First-principles data

Calculations on Ge substituting for Pb in tetragonal PbTiO3 in P4mm (1 in 8) with r2SCAN+rVV10 yield an energy of substitution of 0.9 eV.